Simulation summary

We ran DD-RSH-CAM on a S monovacancy (V_S) in 3R-molybdenum sulfide selenide (No. 160) and found that its acceptor ionization energy (-/0) is 0.74 eV, its (-/0) charge transition level below the CBM is 0.60 eV, its (2-/-) charge transition level above the VBM is 1.22 eV and its (2-/-) charge transition level below the CBM is 0.13 eV.
When a neodymium-on-silver substitution in Ag2MgSnS4 (P-42m, No. 111) is calculated with r2SCAN with HSE06 band edges (remark: further charges may be stable; 4f levels left out), the (0/2+) charge transition level above the VBM is 0.85 eV and the (0/2+) charge transition level below the CBM is 0.75 eV.
We ran HSE on N on O's site next to interstitial H in monoclinic ZrO2 (P21/c) (remark: N_O–H_i(+5) may not be converged) and found that its (2+/5+) charge transition level above the VBM is 1.22 eV and its (2+/5+) charge transition level below the CBM is 3.99 eV.
We ran HSE on Cl on O's site next to interstitial O in α-Al2O3 (R-3c) (remark: Cl_O–O_i(+5) can rearrange into a lower defect; Cl_O–O_i(+5) has rearranged away from the named sites; Cl_O–O_i(+5) may not be converged) and found that its (2+/5+) charge transition level above the VBM is 0.05 eV and its (2+/5+) charge transition level below the CBM is 8.05 eV.
When a Sc self-interstitial (Sc_i) in YSc3O6 (No. 11) is calculated with r2SCAN with HSE06 band edges (remark: further charges may be stable), the (2+/3+) charge transition level above the VBM is 3.31 eV and the (2+/3+) charge transition level below the CBM is 0.96 eV.
We ran r²SCAN on C on P's site next to C on P's site in zinc-blende InP (F-43m) (remark: at or just beyond a band edge in HSE06) and found that its (2+/4+) charge transition level above the VBM is -0.39 eV.
When Ce on Si's site in amorphous HfSiO4 (mean over sites) is calculated with r²SCAN (remark: the same calculation in HSE06 failed its lab check; a learned potential made the glass), the (0/+) charge transition level above the VBM is 0.00 eV and the acceptor ionization energy (-/0) is 2.94 eV.
We ran DD-RSH-CAM on interstitial Mg in B-Ta2O5 (C2/c) (remark: further charges may be stable) and found that its (+/2+) charge transition level above the VBM is 4.99 eV and its (+/2+) charge transition level below the CBM is 0.71 eV.
We ran HSE on a Ba monovacancy (V_Ba) in Ba2WO5 (No. 62) (site 4c at 0.02 0.25 0.21) and found that its (2-/0) charge transition level above the VBM is 1.13 eV and its (2-/0) charge transition level below the CBM is 3.18 eV.
We ran DD-RSH-CAM on a Ga monovacancy (V_Ga) in Ga4SnSb2Se (No. 121) and found that its (2-/-) charge transition level above the VBM is 0.64 eV and its (2-/-) charge transition level below the CBM is 0.11 eV.
We ran HSE on Ir on Ga's site in amorphous InGaZnO4 (mean over sites) (remark: this method failed its lab check; a learned potential made the glass) and found that its (+/2+) charge transition level above the VBM is 1.23 eV, its (+/2+) charge transition level below the CBM is 1.46 eV, its (0/+) charge transition level above the VBM is 2.16 eV and its donor ionization energy (0/+) is 0.53 eV.
When a P atom occupying a S lattice site (P_S) in Rb2Pt3S4 (No. 69) is calculated with DD-RSH-CAM, the (0/+) charge transition level above the VBM is 0.40 eV, the donor ionization energy (0/+) is 2.63 eV, the acceptor ionization energy (-/0) is 1.07 eV and the (-/0) charge transition level below the CBM is 1.97 eV.
When Si on Ga's site in In3GaP4 (P-43m) is calculated with r2SCAN with HSE06 band edges, the (0/+) charge transition level above the VBM is 1.56 eV and the donor ionization energy (0/+) is 0.01 eV.
When Sn on the S site (Sn_S) in berndtite (tin(IV) sulfide) (No. 164) is calculated with HSE (remark: further charges may be stable), the (2+/4+) charge transition level above the VBM is 1.50 eV, the (2+/4+) charge transition level below the CBM is 0.81 eV, the (0/2+) charge transition level above the VBM is 1.83 eV and the (0/2+) charge transition level below the CBM is 0.49 eV.
When Ba vacancy in BaSnSi3O9 (P-6c2) is calculated with HSE (remark: further charges may be stable), the (2-/-) charge transition level above the VBM is 1.05 eV and the (2-/-) charge transition level below the CBM is 4.75 eV.
We ran HSE on H at an interstitial site (H_i) in BaPt2S3 (No. 92) (remark: further charges may be stable) and found that its (-/+) charge transition level above the VBM is 1.39 eV and its (-/+) charge transition level below the CBM is 0.68 eV.
When H at an interstitial site (H_i) in Sr2Zr3O8 (No. 12) is calculated with DD-RSH-CAM, the (-/+) charge transition level above the VBM is 5.49 eV and the (-/+) charge transition level below the CBM is 1.71 eV.
When an O monovacancy (V_O) in Pb5Ti5O14 (No. 1) (site 1a at 0.8 0.89 0.59) is calculated with HSE, the (2+/4+) charge transition level above the VBM is 0.50 eV and the (2+/4+) charge transition level below the CBM is 0.88 eV.
We ran HSE on a C monovacancy (V_C) in Sr3Co(CN)3 (No. 176) and found that its (2-/-) charge transition level above the VBM is 1.60 eV and its (2-/-) charge transition level below the CBM is 0.09 eV.
When an O atom occupying a N lattice site (O_N) in Ga27As26N (No. 1) is calculated with DD-RSH-CAM, the (0/+) charge transition level above the VBM is 0.88 eV, the donor ionization energy (0/+) is 0.30 eV, the acceptor ionization energy (-/0) is 0.94 eV and the (-/0) charge transition level below the CBM is 0.23 eV.
We ran r2SCAN+rVV10 with HSE06 band edges on Hg on Cu's site in CuHgSeBr (Pmma) (remark: further charges may be stable) and found that its (-/+) charge transition level above the VBM is 1.23 eV and its (-/+) charge transition level below the CBM is 0.58 eV.
We ran HSE on a Sn self-interstitial (Sn_i) in cadmium tin phosphide chalcopyrite (remark: further charges may be stable) and found that its (+/2+) charge transition level above the VBM is 0.93 eV, its (+/2+) charge transition level below the CBM is 0.27 eV, its (0/+) charge transition level above the VBM is 1.00 eV and its donor ionization energy (0/+) is 0.20 eV.
We ran PBE0 on the Si-Sc pair (Si_Hf–Sc_Hf) in ordered Hf0.5Zr0.5O2 (No. 7) (an ordered alloy) (remark: some electrons of Sc_Hf–Si_Hf(-2) may be the host's own) and found that its (2-/-) charge transition level above the VBM is 5.35 eV.
When a Br atom occupying a Se lattice site (Br_Se) in LiGeSe2 (No. 2) (site 2i at 0.26 0.66 0.07) is calculated with HSE, the (-/+) charge transition level above the VBM is 1.43 eV and the (-/+) charge transition level below the CBM is 0.63 eV.